Within HSE06, ZrPt3B (space group Pm-3m) is found to have a density of states within about 0.2 eV of the Fermi level of 0.610 states/eV per atom.
Within HSE06, WMoC (space group P-3m1) is found to have a density of states within about 0.2 eV of the Fermi level of 0.387 states/eV per atom.
Hf₂V₃Cu (space group R-3m) was studied in MS0, where its density of states within about 0.2 eV of the Fermi level equals 1.068 states/eV per atom.
Ta2HfVC3 (space group Cm) was studied in r2SCAN, where its density of states within about 0.2 eV of the Fermi level equals 0.413 states/eV per atom.
Within r²SCAN+rVV10, Ti3Nb3Ir2 (space group R32) (remark: doubtful: the average over energy may be far from the value at the Fermi level itself, and can even change the other way) is found to have a density of states within about 0.2 eV of the Fermi level of 0.699 states/eV per atom.
ScHf₂Ir₃ (space group P4/mmm) was studied in AM05, where its density of states within about 0.2 eV of the Fermi level equals 0.599 states/eV per atom.
Within r2SCAN, the ZrTa₅Ru₆ (001) surface (space group P2/m) (20.4 Å film) is found to have a density of states within about 0.2 eV of the Fermi level of 0.644 states/eV per atom.
Within rVV10, a two-dimensional (2D) nanosheet of AgBrCl (space group P2₁/m) (2 layers) is found to have a density of states within about 0.2 eV of the Fermi level of 0.703 states/eV per atom.
Sr₂Ag (space group I4/mcm) was studied in vdW-DF3-opt1, where its density of states within about 0.2 eV of the Fermi level equals 0.851 states/eV per atom.
Ti₄C₃N (space group Pm-3m) was studied in MS2, where its density of states within about 0.2 eV of the Fermi level equals 0.204 states/eV per atom.
TiNi₃ (space group Pmmn) was studied in BEEF-vdW, where its density of states within about 0.2 eV of the Fermi level equals 0.544 states/eV per atom and its energy relative to the P63/mmc structure equals 49.89 meV/atom.
Experiment gives UPTe (I4/mmm) an ordered moment of 1.4 μB (UGeTe type, for U). Within rVV10, UPTe (space group I4/mmm) is found to have a density of states within about 0.2 eV of the Fermi level of 1.625 states/eV per atom, a spin polarisation near the Fermi level of 70.77 % and a largest spin moment on one atom of 1.410 μB.
Within HISS, SrMgZnGa₂ (space group I-4m2) (at 2 GPa) is found to have a density of states within about 0.2 eV of the Fermi level of 0.363 states/eV per atom.
the HfZrAg₂ (110) surface (space group P4mm) (9.7 Å film) was studied in HSE06, where its density of states within about 0.2 eV of the Fermi level equals 0.490 states/eV per atom.
Within LDA, TaWSe₃S (space group Pm) is found to have a density of states within about 0.2 eV of the Fermi level of 0.512 states/eV per atom.
Within PBEsol, Ir3Ni (space group P-6m2) is found to have a density of states within about 0.2 eV of the Fermi level of 1.365 states/eV per atom, a mean Fermi velocity of 3.429 10⁵ m/s, a Drude plasma energy (mean over directions) of 6.786 eV, a Drude plasma energy (in the basal plane) of 6.928 eV, a Drude plasma energy (along c) of 6.493 eV and a resistivity times mean free path, ρλ (mean over directions) of 5.142 10⁻¹⁶ Ω m².